{"compound": "Pd (palladium)", "method": "r2SCAN", "unit cell volume [Å³]": 59.65, "number of atoms in the cell": 4, "volume per atom [Å³]": 14.91}